1. SrCoO6Br (P312, trigonal): r²SCAN cell volume 111.9 Å³, number of atoms in the cell 9, volume per atom 12.44 Å³
2. PtCoGeSi (Pmn2_1, orthorhombic): HSE conventional cell volume 110.5 Å³, number of formula units Z 2, volume per atom 13.82 Å³
3. CsScSe2 (R-3m): r²SCAN volume of the unit cell (hexagonal axes, Z = 3) 351.5 Å³
4. AgCuAlGaSe4 (Pm): r²SCAN cell volume V (8 atoms) 185.6 Å³
5. rock-salt CaO: MACE-MPA-0 (machine-learned potential) unit cell volume (Z = 4) 112.8 Å³, volume per atom 14.10 Å³
6. zinc-blende ZnS: r2SCAN+D3 unit cell volume 154.2 Å³, number of atoms in the cell 8
7. L12 Fe3Ni: EAM (force field) unit cell volume 42.22 Å³, number of atoms in the cell 4
8. Ni3F8 (P2, monoclinic): r2SCAN+U volume of the unit cell 125.7 Å³, number of atoms in the cell 11, volume per atom 11.43 Å³